First-principles data

low cristobalite (silica) was studied in MACE-MPA-0 (machine-learned potential), where its unit-cell volume (Z = 4) equals 186.1 Å³.
Within DFT (r2SCAN), orthorhombic GaIn5P4Sb2 (C222, No. 21) is found to have a unit-cell volume (Z = 2) of 662.0 Å³ and a volume per atom of 27.58 Å³.
Cd2Zn3Se3Te2 (R3m) was studied in HISS+SOC, where its unit-cell volume (hexagonal axes) equals 817.8 Å³ and its number of formula units Z equals 3.
Within DFT (PBEsol), tetragonal intermetallic BaPdCdGa2 (P4/nmm, No. 129) is found to have a unit-cell volume (Z = 2) of 224.4 Å³.
Within rVV10, orthorhombic PbCsI2Br (Pnma, No. 62) is found to have a unit-cell volume (Z = 4) of 903.8 Å³.
tetragonal barium silver scandium oxide Ba2AgScO4 (P4/mmm, No. 123) was studied in DFT (r2SCAN), where its unit-cell volume equals 142.8 Å³ and its number of formula units Z equals 1.
RuIr3Ni2Si3 (P3m1) was studied in DFT (PBEsol), where its unit-cell volume (9 atoms) equals 126.6 Å³.
monoclinic lithium copper protactinium telluride Li2Cu2PaTe4 (C2/m, No. 12) was studied in r2SCAN+rVV10, where its unit-cell volume (18 atoms) equals 456.3 Å³.
Within MS2, fluorite-type platinum dialuminide is found to have a unit-cell volume of 204.8 Å³ and a number of atoms in the cell of 12.
TbAl2Ge2 (P-3m1) was studied in DFT (r2SCAN), where its unit-cell volume (5 atoms) equals 103.7 Å³ and its volume per atom equals 20.73 Å³.
orthorhombic rubidium potassium gold selenide RbKAu2Se2 (Amm2, No. 38) was studied in DFT (PBEsol), where its unit-cell volume equals 367.6 Å³ and its number of formula units Z equals 2.
monoclinic ZnHg3S3Te (Pm, No. 6) was studied in MACE-MPA-0 (machine-learned potential), where its unit-cell volume (8 atoms) equals 220.7 Å³.
orthorhombic Au2ZnBrCl3 (Ima2, No. 46) was studied in r2SCAN+rVV10, where its unit-cell volume equals 725.2 Å³ and its number of atoms in the cell equals 28.
rhombohedral magnesium titanium nitride MgTiN2 (R-3m, No. 166) was studied in DFT (r2SCAN), where its unit-cell volume (hexagonal axes, 12 atoms) equals 117.2 Å³.
Within revPBE+D3(BJ), theta-alumina is found to have a unit-cell volume of 186.2 Å³ and a number of formula units Z of 4.
Within DFT (r2SCAN), FeCu4S4 (I-42m) is found to have a unit-cell volume (18 atoms) of 299.5 Å³.
monoclinic In2Ga2P3Bi (Cm, No. 8) was studied in DFT (PBEsol), where its unit-cell volume equals 403.7 Å³ and its number of atoms in the cell equals 16.
Within PET-OMat-S (machine-learned potential), tetragonal aluminum nitride Al2N (I41/amd, No. 141) is found to have a unit-cell volume of 137.3 Å³ and a number of formula units Z of 4.
trigonal cesium lithium mercury fluoride CsLiHgF6 (P312, No. 149) was studied in DFT (PBEsol), where its unit-cell volume equals 166.6 Å³ and its number of atoms in the cell equals 9.
Mn4FeSb5 (Cmcm) was studied in DFT (PBE), where its unit-cell volume (40 atoms) equals 776.0 Å³.
orthorhombic strontium calcium zinc arsenide SrCaZnAs2 (Cmc21, No. 36) was studied in DFT (r2SCAN), where its unit-cell volume equals 501.6 Å³ and its number of atoms in the cell equals 20.
rhombohedral Ti2CBi2 (R-3m, No. 166) was studied in DFT (r2SCAN), where its unit-cell volume (hexagonal axes) equals 308.2 Å³ and its number of formula units Z equals 3.
Within DFT (r2SCAN), tetragonal intermetallic Li4Ni3Zn3 (P4/mmm, No. 123) is found to have a unit-cell volume (10 atoms) of 133.1 Å³ and a volume per atom of 13.31 Å³.
KAlH2 (Cmcm) was studied in DFT (PBEsol), where its unit-cell volume equals 298.6 Å³ and its number of atoms in the cell equals 16.